First-principles data

[PBEsol+DMFT] Sc3Ni2Ag (P4/mmm, tetragonal): electronic heat capacity coefficient γ = 11.970 mJ/(mol K²)
[r²SCAN] Sc3Ru3GaGe2 (P-62m, hexagonal): energy above hull = 0.0 meV/atom, cohesive energy = 5.41 eV/atom, states at Fermi level = 0.41 per eV per atom, unenhanced Sommerfeld coefficient = 8.64 mJ/(mol K²), density = 7.49 g/cm³
[r²SCAN] Mg4Pt3AuSb4 (P-43m, cubic): mean linear thermal expansion coefficient at 300 K = 12.07 10⁻⁶/K, mean Grüneisen parameter at 300 K = 1.852, heat capacity at constant pressure at 300 K = 292.7 J/(mol K), entropy at 298.15 K = 439.7 J/(mol K)
[r²SCAN+rVV10] Ba3Ga2As4 (C2/m, monoclinic): energy above hull = 61 meV/atom, cohesive energy = 3.80 eV/atom, states at Fermi level = 0.05 per eV per atom, unenhanced Sommerfeld coefficient = 0.99 mJ/(mol K²), density = 5.41 g/cm³
[r²SCAN] Fe2Pd3 (Cmcm): energy above hull = 32 meV/atom, cohesive energy = 4.44 eV/atom, states at Fermi level = 0.52 per eV per atom, unenhanced Sommerfeld coefficient = 6.15 mJ/(mol K²), density = 10.1 g/cm³
[r²SCAN+rVV10] C16H8Br6IS12 (P-1): energy above hull = 241 meV/atom, cohesive energy = 4.25 eV/atom, states at Fermi level = 0.11 per eV per atom, unenhanced Sommerfeld coefficient = 11.6 mJ/(mol K²), density = 2.73 g/cm³, formation energy with spin-orbit coupling = 0.151 eV/atom
[r²SCAN] AlB2-type HfB2 (P6/mmm): specific heat at 300 K = 0.245 J/(g K), electrons part of heat capacity = 0.3 J/(mol K)
[r²SCAN] Sc6GeS5 (C2/m): energy above hull = 7 meV/atom, cohesive energy = 5.51 eV/atom, states at Fermi level = 0.43 per eV per atom, unenhanced Sommerfeld coefficient = 12.1 mJ/(mol K²), density = 3.81 g/cm³